| compound | symmetry | case | functional | remark | result |
|---|---|---|---|---|---|
| Tl2MgSn2S6 | C2/m | - | r2SCAN+rVV10 | - | field gradient Vzz (Sn) 1.79 ×10²¹ V/m²; field gradient's asymmetry (Sn) 0.31 |
| Ca5Ir3O12 | P-62m | - | DFT-r2SCAN | - | mean absorption of a small sphere in water from 400 to 700 nm 7.3 μm² per μm³ |
| ordered InAsS0.5Te2.5 | R3m | - | r2SCAN+rVV10 | - | formation energy -0.2 eV per atom |
| Mn2CoSi | I-4m2 | - | DFT-r2SCAN | - | shear modulus 88 GPa; Young's modulus 221 GPa |
| AuNCO | P2_1/m | cell parameters taken from AgNCO | r2SCAN+D3(BJ) | - | theoretical band gap 2.7 eV |
| MgPtPd2 | P4/mmm | (001)-plane biaxial strain: +2%, cell clamped out of plane | optPBE-vdW | - | density of states within about 0.2 eV of the Fermi level 1.021 states/eV per atom; mean Fermi velocity 3.498 10⁵ m/s; energy relative to the unstrained cell 10.62 meV/atom; mean in-plane stress, positive in tension 5.232 GPa |
| Pd(HF2)F4 | C2/m | - | DFT-r2SCAN | - | formation energy -1.3 eV per atom |
| V3Si/Si(001), with segregated Ca | - | - | DFT-r2SCAN | - | interface energy 0.87 J/m² |
| MnFeIr4Al2 | P4/mmm | - | DFT-r2SCAN | - | volume 14 Å³ per atom |
| Ca2LaSbO6 | P21/c | - | DFT-r2SCAN | - | formation energy -2.9 eV per atom |
| (100)-oriented Ag2CdSiTe4 surface | I-42m | 9.4 Å thick | MACE-MPA-0+D3(BJ) (machine-learned potential) | - | surface energy 0.7 J/m² |
| ordered Mg0.75Zn0.25O | Cm | hole carriers | r2SCAN + SOC | - | Seebeck coefficient at 900 K (doping 1e+18 per cm³) 855 μV/K; Seebeck coefficient at 900 K (doping 1e+19 per cm³) 657 μV/K; Seebeck coefficient at 900 K (doping 1e+20 per cm³) 458 μV/K; Seebeck coefficient at 900 K (doping 1e+21 per cm³) 262 μV/K |
| YVF5 | C2/c | T = 300 K | r2SCAN+U | - | lattice thermal conductivity (a) 5.0 W/(m K); lattice thermal conductivity (b) 2.7 W/(m K); lattice thermal conductivity (c) 3.3 W/(m K) |
| Ba2MgWO6 | P4/mmm | P4/mmm ordering, 33% unlike pairs | TM | - | theoretical band gap 0.0 eV |
| Sr2CrO3Br | P4/nmm | - | r2SCAN+U+rVV10 | - | vibrational free energy (50 K) 50 meV/atom; vibrational free energy (100 K) 47 meV/atom; vibrational free energy (200 K) 34 meV/atom; vibrational free energy (298 K) 11 meV/atom; vibrational free energy (600 K) -96 meV/atom; vibrational free energy (1000 K) -297 meV/atom |
| SbGa2Al2N5 | R3m | - | DFT-r2SCAN | doubtful | lowest optical phonon at the zone centre (negative if imaginary) 34.16 cm⁻¹ |
| (100)-oriented Sc6Pd7Al16 surface | Fm-3m | 4 Al termination above Sc | DFT-r2SCAN | - | work function 4.3 eV |
| RuTe2(110) [Pa-3]/Ca3PN(110) [Pm-3m] heterointerface | - | - | r2SCAN+rVV10 with HSE06 band edges | - | valence offset (film less substrate) -0.91 eV; conduction offset (film less substrate) -1.83 eV |
| Ba2Cu(PO4)2 | C2/m | - | DFT-r2SCAN | - | electron mass (along b) 7.2 m_e; electron mass (at 3° from a) 24 m_e |
| Bi2Pt2O7 | Fd-3m | Mn_Pt defect | r2SCAN with HSE06 band edges | further charges may be stable | unpaired electrons (charge 0) 3; unpaired electrons (charge -1) 4; unpaired electrons (charge -2) 5 |
| Y4Pt | I4/m | - | DFT-r2SCAN | - | net magnetic moment 0.0 μB per atom |
| C12H18N4O2 | C2/c | - | DFT-r2SCAN | - | r2SCAN gap without the coupling 3.74 eV |
| ZnAl4S7 | Pmn2_1 | - | r2SCAN+rVV10 and r2SCAN | - | largest shear thickness coupling k2 2.0 %; largest clamped film e31f 0.21 C/m²; largest harvesting figure 0.84 GPa |
| BaPd4F12 | Im-3m | - | DFT-r2SCAN | - | field gradient Vzz (Ba) -1.19 ×10²¹ V/m²; field gradient's asymmetry (Ba) 0.00; quadrupole coupling size (Ba) 6.80 MHz; highest NQR line (Ba) 3.40 MHz; field gradient Vzz (F) 22.5 ×10²¹ V/m²; field gradient's asymmetry (F) 0.15 |